HSE06 hybrid DFT gives Nb2MnS4Se2 (P3m1) (spins antiparallel between neighbouring (10-10) planes) (remark: doubtful: it includes the strain energy of another functional's geometry) an energy referenced to the solution from a ferromagnetic initial guess of -15.00 meV per Mn atom.